Simulation summary

According to HSE, orthorhombic Zn2PtO4 [Imma, #74] has a calculated smallest valence-to-conduction band separation at the same k-point of 2.75 eV, a calculated band gap with SOC of 2.45 eV and a calculated lowest direct bandgap including spin-orbit interaction of 2.82 eV.
According to r²SCAN, trigonal ZrTi2N2(01-12) [P-3m1, #164] has a vacuum work function of 3.0 eV.
At the GGA-PBEsol level, La4Ga2O [I4/mmm] shows a lowest optical-branch frequency at the BZ center (negative for an imaginary mode) of 24.48 cm⁻¹.
At the r²SCAN level, cubic Ni8RhTe8 [Fm-3m, #225] shows a DOS at EF with SOC of 0.89 per eV per atom.
At the r²SCAN level, Ti4VIr5 [Pmmm] shows a N(EF) of 0.56 per eV per atom.
According to r2SCAN+rVV10 with HSE06 band edges, the cubic Cs2PtCl6(111)/InSe(0001) [P63/mmc] heterointerface has a barrier height for holes going from Cs2PtCl6 to InSe of -1.84 eV and a barrier height for electrons going from InSe to Cs2PtCl6 of 0.20 eV.
According to r²SCAN, TiW [Fd-3m] has a Ti phonon band center of 211 cm⁻¹ and a W phonon band center of 125 cm⁻¹.
At the r²SCAN level, Sr10MgRu4O20 [I4/m] (at 600 K) shows a lattice thermal conductivity (κl) along [100] of 2.4 W/m·K, a κph ∥ b of 2.4 W/m·K and a lattice thermal conductivity along the c axis of 1.9 W/m·K.
According to r2SCAN+rVV10 with HSE06 band edges, the cubic ScPdSb(110)/orthorhombic Sb2S3(100) heterointerface has a barrier height for holes going from ScPdSb to Sb2S3 of 1.28 eV and a barrier height for electrons going from Sb2S3 to ScPdSb of -0.10 eV.
According to HSE12s, the (010) surface of Mg2B [C2/m] (9.4 Å film) has a vacuum work function of 3.8 eV.
According to r2SCAN + SOC, HfZrO4 [I41/a, #88] has a r2SCAN Eg w/ SOC of 4.87 eV.
According to v2-sregTM, Ca3CuN2O [P4/mmm] (+2% uniaxial strain along [001]) has a DOS near EF (about ±0.2 eV) of 0.550 states/eV per atom.
According to r²SCAN, hexagonal Y3Mg3PdPtCu [P-6, #174] has a ρλ product along the least favorable axis of 26.7 ×10⁻¹⁶ Ω m².
According to r²SCAN, MgZn2-type ZrFe2 has an electric field gradient Vzz at Zr of -0.11 ×10²¹ V/m², a Zr quadrupolar asymmetry parameter ηQ of 0.00, a Zr quadrupolar coupling constant CQ (absolute value) of 0.456 MHz and a max. NQR freq. (Zr) of 0.137 MHz.
According to r²SCAN, cubic TaNi3Se4 [P-43m, #215] has a net magnetization of 0.4 μB per atom.
According to M11-L, Hf3TaS6TeSe [Cm] has a DOS near EF (about ±0.4 eV) of 0.395 states/eV per atom.
At the HSE level, CmTaO4 [C2/c] shows a calculated smallest valence-to-conduction band separation at the same k-point of 5.53 eV and a calculated band gap with SOC of 4.88 eV.
According to r²SCAN, the (021) surface of DyMnOs [Cmcm] has a surface energy σ of 1.8 J/m^2.
At the HSE level, tetragonal GaN [P42/mnm, #136] shows a calculated smallest valence-to-conduction band separation at the same k-point of 3.19 eV, a calculated band gap with SOC of 3.19 eV, a ρ of 5.84 g/cm3 and a formation energy ΔEcp relative to the most competing phases of 51 meV atom⁻¹. In the lab, GaN (hexagonal, P63mc) shows a band gap of 3.5 eV (0 K) and a band gap of 3.45 eV. In the lab, GaN (zincblende, wurtzite) shows a density of 6.1 g/cm³ (300 K).
According to r²SCAN, rhombohedral ScAlO3 [R-3, #148] has a calculated band-gap energy of 5.0 eV.
At the r2SCAN+U and HSE06 level, tetragonal Sr3CaMn2O8 [P4mm, #99] shows a maximum thickness-shear electromechanical coupling coefficient k² of 0.5 %, a largest thin-film piezoelectric coefficient e31,f of 0.41 C/m2 and a maximum harvesting FOM (e31,f)²/(ε_0ε_r) of 0.82 GPa.
According to r2SCAN+rVV10, LaEuTe2 [R-3m] has a Eu quadrupolar coupling constant CQ (absolute value) of 1.59 MHz and a max. NQR freq. (Eu) of 0.477 MHz.
At the r²SCAN level, orthorhombic Pr2Tl [Pmmn, #59] shows a bulk modulus of 48 GPa.
According to r2SCAN+rVV10, orthorhombic CuAlSeS [I212121, #24] has a calculated band-gap energy of 1.8 eV.
At the r2SCAN+U+rVV10 level, Ag2HgMnCl6 [R3] shows an exfoliation energy per unit area of 21.7 meV/Å^2, an E_exfoliation of 88 meV atom⁻¹, a vacuum level shift ΔE_vac across the layer of 0.19 eV and a layer thickness d (between outermost atomic centres) of 3.22 Å.
According to r²SCAN, Y3Ni7Zn2 [R-3m] has an optical absorption per unit volume of a small spherical particle in water between 400 and 700 nm of 18 μm²/μm³ and an optical absorption per unit volume of a small spherical particle in water between 700 and 1350 nm of 4.1 μm²/μm³.
At the r²SCAN level, rhombohedral FePd3GaAl3 [R3m, #160] shows a G-modulus of 52 GPa and a Young's modulus of 141 GPa.
According to r2SCAN+rVV10, monoclinic Al2Si2O5(OH)4 [Cc, #9] has an electron effective mass along an axis tilted 30 degrees from [10−1] of 0.50 m0 and an effective electron mass m*e (⊥ to that direction) of 0.48 m0.
According to r²SCAN, DyCo2In [Pmma] has an indium 5p occupation number per atom of 2.4 and a centre of gravity of the occupied In 5p states with respect to the Fermi energy of -2.77 eV.
According to GGA-PBEsol, tetragonal CsSr2LaNi8P8 [P4/nmm, #129] has a volume of 17 Å³/atom.
At the r²SCAN level, hexagonal Ba5Ga5As [P-6m2, #187] shows a wavelength of the reflectance dip of 430 nm and a reflectivity at the dip of 46 %.
According to r²SCAN, monoclinic ZnGe2F6 [C2/c, #15] has a mean atoms-in-molecules (AIM) charge on Zn of 1.53 e, a mean atoms-in-molecules (AIM) charge on Ge of 1.54 e and a mean atoms-in-molecules (AIM) charge on F of -0.77 e.